First-principles data

r²SCAN gives Au7Cu [Fm-3m] a volume of 16.9 A^3/atom.